When MgB$_8$H$_6$ (space group C2/m) is calculated with DFT-r2SCAN, the unit cell volume is 1269 Å³ and the number of atoms in the cell is 90.
When SnCu$_2$Te$_3$ (space group Imm2) is calculated with PET-OMat-S (machine-learned potential), the unit cell volume (12 atoms) is 353.0 Å³.
When Sn$_3$SeTe$_2$ (space group Immm) is calculated with DFT-PBEsol, the unit cell volume (Z = 2) is 353.8 Å³.
We ran MACE-MPA-0 (machine-learned potential) on Sn3In2Se3Te3 (space group C2/m) and found that its unit cell volume is 653.0 Å³ and its number of atoms in the cell is 22.